Within r2SCAN+rVV10, β-BiKP2Se6 is found to have a lattice vibrational entropy at 50 K of 70 J/(mol K), a lattice vibrational entropy at 100 K of 164 J/(mol K), a lattice vibrational entropy at 200 K of 297 J/(mol K), a lattice vibrational entropy at 298 K of 385 J/(mol K), a lattice vibrational entropy at 600 K of 552 J/(mol K) and a lattice vibrational entropy at 1000 K of 678 J/(mol K). VZr (P4/nmm) was studied in DFT-r2SCAN, where its E above hull equals 70 meV atom⁻¹, its cohesive energy Ec equals 5.11 eV atom⁻¹, its DOS at the Fermi level equals 0.93 per eV per atom, its bare Sommerfeld coefficient equals 4.38 mJ/(mol K²) and its density equals 6.16 g cm⁻³.